{"formula": "clinopyroxene ZnSiO3", "xc": "r²SCAN", "electron effective mass m* [m₀]": 0.43}
{"formula": "VCr2CeO6", "sg": "R3, rhombohedral", "xc": "r2SCAN+U", "electron effective mass m* [m₀]": 13.00}
{"formula": "Nb2Ba3O8", "sg": "R-3m, rhombohedral", "case": "lattice parameters set to Sr3Nb2O8 values", "xc": "HSE06", "electron effective mass m* [m₀]": 0.44}
{"formula": "Ta2BaO6", "sg": "P4/mmm, tetragonal", "xc": "r²SCAN", "electron effective mass m* [m₀]": 0.45}
{"formula": "LiHBrCl", "sg": "Cm, monoclinic", "xc": "r2SCAN+rVV10", "electron effective mass m* [m₀]": 0.45}
{"formula": "NaCs2AsCl6", "sg": "Fm-3m, cubic", "xc": "r2SCAN+rVV10", "electron effective mass m* [m₀]": 0.59}
{"formula": "SnCuLiS3", "sg": "P21/m, monoclinic", "xc": "r²SCAN", "electron effective mass m* [m₀]": 0.60}
{"formula": "KLiUBr6", "sg": "P-31c", "xc": "r2SCAN+U", "electron effective mass m* [m₀]": 27.00}
{"formula": "CrAl19O30", "sg": "P1, triclinic", "xc": "r2SCAN+U", "electron effective mass m* [m₀]": 20.00}
{"formula": "Ba2GeSe4", "sg": "P21/m, monoclinic", "case": "(100) in-plane biaxial strain of +1%", "xc": "PBEsol", "electron effective mass m* [m₀]": 0.32}
{"formula": "CuLa2KSe4", "sg": "Cmcm, orthorhombic", "xc": "r2SCAN+rVV10", "electron effective mass m* [m₀]": 0.75}
{"formula": "Y6Sr13F43", "sg": "R3, rhombohedral", "xc": "r²SCAN", "electron effective mass m* [m₀]": 1.10}
{"formula": "YBO3", "sg": "Cmcm, orthorhombic", "xc": "r²SCAN", "electron effective mass m* [m₀]": 2.10}
{"formula": "WYSr2O6", "sg": "P21/c, monoclinic", "xc": "r2SCAN+U", "electron effective mass m* [m₀]": 1.00}
{"formula": "ErKCl4", "sg": "C2/c, monoclinic", "xc": "r2SCAN+rVV10", "electron effective mass m* [m₀]": 3.20}
{"formula": "PmCeCs2Se4", "sg": "P2/m, monoclinic", "xc": "r2SCAN+rVV10", "electron effective mass m* [m₀]": 0.62}